DFT results

Within PET-MAD-S 1.6 (machine-learned potential), Ba3 S7 Zr2 (I4/mmm) is found to have a cell volume V of 645.6 Å³ and a number of atoms in the cell of 24.

Within optB86b-vdW, alpha-germanium selenide (Pnma) is found to have a cell volume of 186.0 Å³, a number of atoms in the cell of 8 and a volume per atom of 23.25 Å³.

Within GGA-PBEsol, YB2C2 (Pbam) is found to have a volume of the conventional unit cell (Z = 4) of 206.2 Å³.

Within rev-vdW-DF2, yttrium barium copper oxide (Ba₂YCu₃O₇) (Pmmm) is found to have a cell volume V of 172.8 Å³ and a number of formula units Z of 1.

UB9 (R-3m) was studied in GGA-PBE, where its unit cell volume (hexagonal axes) equals 510.0 Å³, its number of atoms in the cell equals 60 and its volume per atom equals 8.500 Å³.

Zr6CN2 (P-31m) was studied in MACE-MPA-0 (machine-learned potential), where its unit cell volume (Z = 1) equals 149.8 Å³.

Within r²SCAN, BiMgIn2O6 (R3) is found to have a cell volume (hexagonal axes, 30 atoms) of 384.6 Å³ and a volume per atom of 12.82 Å³.

Within r2SCAN+U, Fe17O25 (C2/m) is found to have a conventional cell volume of 1038 Å³ and a number of atoms in the cell of 84.

Mg1 N4 Ti4 (I4/mmm) was studied in GGA-PBEsol, where its unit cell volume (Z = 2) equals 188.3 Å³ and its volume per atom equals 10.46 Å³.

Within r²SCAN, Mg2Rh3Si (Cmmm) is found to have a cell volume V (Z = 4) of 330.5 Å³.

Within r²SCAN, Pd1 Y2 Zn3 (Pmm2) is found to have a unit cell volume (Z = 1) of 120.1 Å³.

O6 Sr2 Ti1 Zr1 (Fm3̄m) was studied in GGA-PBEsol, where its cell volume (40 atoms) equals 515.0 Å³.